Calculated properties

HfZrO4 (No. 109), CB electrons by r²SCAN with spin–orbit coupling => S (300 K, doping 1e+18 cm⁻³) -698 uV/K, S (300 K, doping 1e+19 cm⁻³) -500 uV/K, S (300 K, doping 1e+20 cm⁻³) -307 uV/K, S (300 K, doping 1e+21 cm⁻³) -136 uV/K
SrAg2SnSe4 (No. 23), hole-type charge carriers by r²SCAN with spin–orbit coupling (remark: The undoped crystal's own electrons and holes change the coefficient by 10 μV/K or more up to 10¹⁸ per cm³ at 300 K, up to 10¹⁹ at 600 K and up to 10¹⁹ at 900 K, and the second set's often at heavier doping and lower temperature too. Those values hang on the gap, and on giving electrons and holes the same relaxation time. r2SCAN usually makes a gap too narrow. HSE06 gives these bands a gap of 0.62 eV) => S (300 K, doping 1e+18 cm⁻³) 356 uV/K, S (300 K, doping 1e+19 cm⁻³) 185 uV/K, S (300 K, doping 1e+20 cm⁻³) 56 uV/K